DFT results

According to HSE06 with spin–orbit coupling, conduction-band electrons in monoclinic ZnCu2SiTe2Se2 (C2, no. 5) has a Seebeck coefficient (1e+18 cm⁻³ doping, 900 K) of -537 μV/K, a Seebeck coefficient (1e+19 cm⁻³ doping, 900 K) of -344 μV/K and a Seebeck coefficient (1e+20 cm⁻³ doping, 900 K) of -174 μV/K.
According to HSE06 with spin–orbit coupling, free holes in cubic AlIn7Sb8 (F-43m, no. 216) has a Seebeck coefficient (1e+18 cm⁻³ doping, 900 K) of 0 μV/K, a Seebeck coefficient (1e+19 cm⁻³ doping, 900 K) of 341 μV/K, a Seebeck coefficient (1e+20 cm⁻³ doping, 900 K) of 184 μV/K and a Seebeck coefficient (1e+21 cm⁻³ doping, 900 K) of 61 μV/K.